Simulation summary

Calculations on Zr8ZnAl5 in Cmmm with r²SCAN yield a conventional cell volume of 547.4 Å³, a number of atoms in the cell of 28 and a volume per atom of 19.55 Å³.
Calculations on Ti4VN4 in I4/m with PET-OMat-S (machine-learned potential) yield a cell volume (Z = 2) of 185.9 Å³ and a volume per atom of 10.33 Å³.
With r²SCAN, we obtain for SrHg2In2 in I4/mmm a conventional cell volume (10 atoms) of 272.9 Å³.
With GFN1-xTB (tight binding), we obtain for In4SbAs2P in P-42m a unit cell volume of 233.2 Å³ and a number of formula units Z of 1.
Calculations on Mg5CuIn4 in P4/mmm with r²SCAN yield a cell volume (10 atoms) of 211.8 Å³.
Calculations on V2ReCuAs2 in Imma with HSEsol yield a unit cell volume (24 atoms) of 330.4 Å³ and a volume per atom of 13.77 Å³.
Calculations on La3InSi in Pm-3m with PBEsol yield a volume of the unit cell (5 atoms) of 176.9 Å³.
With PBEsol, we obtain for Ti2WRh3 in P4/mmm a unit cell volume of 86.31 Å³ and a number of formula units Z of 1.
Calculations on Ta3In3Al2 in P-62m with r2SCAN+SOC yield a unit cell volume (Z = 1) of 149.4 Å³.
Calculations on TlScO2 in P63/mmc with r²SCAN yield a unit cell volume of 116.4 Å³, a number of atoms in the cell of 8 and a volume per atom of 14.55 Å³.
With r2SCAN+U, we obtain for SrCuMg30O32 in P4/mmm a volume of the unit cell (Z = 1) of 613.1 Å³ and a volume per atom of 9.580 Å³.
With r²SCAN, we obtain for CuPt2O3 in C2/m a unit cell volume of 276.7 Å³ and a number of atoms in the cell of 24.
Calculations on Pd3In in Fm-3m with PET-OMat-S (machine-learned potential) yield a volume of the conventional unit cell of 264.3 Å³, a number of formula units Z of 4 and a volume per atom of 16.52 Å³.
With r2SCAN0, we obtain for magnesium cyanamide (MgCN2) in R-3m a unit cell volume (hexagonal axes, Z = 3) of 128.6 Å³.
Calculations on HgCaC4N4S4 in I-4 with PBEsol (remark: doubtful: two programs disagree under PBEsol) yield a volume of the unit cell (Z = 2) of 573.1 Å³.
With r2SCAN+D4, we obtain for ScHI2 in R3m a cell volume (hexagonal axes) of 288.4 Å³, a number of atoms in the cell of 12 and a volume per atom of 24.03 Å³.
Calculations on LiScRhSb in F-43m with PET-MAD-S 1.6 (machine-learned potential) yield a unit cell volume (16 atoms) of 264.9 Å³.
With r²SCAN, we obtain for KClF2 in R-3m a cell volume (hexagonal axes, Z = 3) of 274.3 Å³.
With PET-OMat-S (machine-learned potential), we obtain for Cu2FeSnS4 in I-42m (remark: not the ground state) a conventional cell volume (Z = 2) of 319.4 Å³.
Calculations on zinc blende strontia with rigid-ion Morse (force field) yield a unit-cell volume of 185.5 Å³ and a number of formula units Z of 4.
Calculations on RbSnCl3 in Amm2 with PBEsol yield a volume of the unit cell of 335.2 Å³, a number of formula units Z of 2 and a volume per atom of 33.52 Å³.
With HSE06, we obtain for SnSi3Ge6 in Cm a volume of the unit cell of 461.4 Å³ and a number of formula units Z of 2.
With PBEsol, we obtain for metallic lead (Pb) in Fm-3m a unit-cell volume (4 atoms) of 120.4 Å³.
Calculations on InGaSSe in Pmn21 with LDA yield a cell volume of 176.3 Å³ and a number of formula units Z of 2.
With PBE, we obtain for rock salt gallium(III) nitride a unit cell volume (8 atoms) of 78.04 Å³ and a volume per atom of 9.755 Å³.
Calculations on BaSrH2Br4 in Pm with PBEsol yield a unit cell volume of 217.3 Å³ and a number of formula units Z of 1.
Calculations on ScTiGe in Pnma with PBEsol yield a unit cell volume (12 atoms) of 216.5 Å³.
Calculations on Cu2Ge4SbAs5 in Cm with PET-OMat-S (machine-learned potential) yield a cell volume of 573.4 Å³ and a number of formula units Z of 2.
With r²SCAN, we obtain for In2Ga5As6Sb in R3m a unit cell volume (hexagonal axes, Z = 3) of 1061 Å³.
Calculations on Mg3Cd(CO3)4 in R32 with r²SCAN yield a unit-cell volume (hexagonal axes, 60 atoms) of 601.2 Å³.
With r²SCAN, we obtain for NaMnFeAs2 in I-4m2 a unit cell volume of 204.8 Å³ and a number of atoms in the cell of 10.
Calculations on NbWMo2Se8 in Imm2 with r2SCAN+D3(BJ) yield a volume of the conventional unit cell (Z = 2) of 499.9 Å³.